compound & space group & case & theory & remark & result \\
\hline
Ti$_{2}$Ni$_{2}$In & P4/mbm & - & r²SCAN & - & real part of the dielectric function at 633 nm -2.5; imaginary dielectric function ε$_{2}$(633 nm) 29 \\
cubic CuI (100) covered by tetragonal ZnSnAs$_{2}$ (100), fit 2 & - & - & HSE & not checked against measurements & ΔE$_{v}$ (ZnSnAs$_{2}$ relative to CuI) -0.33 eV; ΔE$_{c}$ (ZnSnAs$_{2}$ relative to CuI) -2.21 eV \\
LaB$_{2}$ & P6/mmm & - & PET-OMat-S (machine-learned potential) & - & incompressibility 142 GPa \\
Tm$_{5}$Ir$_{3}$ & P6$_{3}$/mcm & - & r²SCAN & - & bare Drude plasma energy 2.40 eV; lowest plasmon excitation energy 13.42 eV; plasmonic quality factor −ε$_{1}$/ε$_{2}$ at 633 nm 0.18; absorptance averaged over the solar spectrum in the opaque limit 41 %; luminous transmittance of a 10 nm thick film 25 %; energy width ΔE of the hyperbolic window 0.00 eV \\
CuCd$_{2}$InS$_{4}$ & I-42m & n-type carriers & HSE06 with spin–orbit coupling & - & Seebeck coefficient S at room temperature and doping concentration 1e+18 cm⁻³ -260 μV/K; Seebeck coefficient S at room temperature and doping concentration 1e+19 cm⁻³ -99 μV/K; Seebeck coefficient S at room temperature and doping concentration 1e+20 cm⁻³ -27 μV/K \\
La3SiBr3 & I4132 & - & r2SCAN+rVV10 & - & G 19.4 GPa; tensile modulus 49.1 GPa; Poisson's coefficient ν 0.27; ρ$_{calc}$ 5.05 g/cm³; B 35.3 GPa; universal anisotropy index (5G_V/G$_{R}$ + K$_{V}$/K$_{R}$ − 6) 3.0 \\
Sr$_{2}$MgAg$_{3}$Ga$_{4}$ & P-4m2 & - & r²SCAN & - & plasma frequency ω$_{p}$ 5.38 eV; root mean square (RMS) electron velocity on the Fermi surface 7.00 ×10⁵ m/s; ρ$_{0λ}$ product 12.3 ×10⁻¹⁶ Ω m²; smallest principal plasma frequency 4.33 eV; maximum plasma energy ħω_p 5.84 eV; best-axis ρλ 10.2 ×10⁻¹⁶ Ω m² \\
Sc$_{3}$CuGa$_{3}$ & C2/m & - & r²SCAN & - & G 56 GPa; tensile modulus 139 GPa \\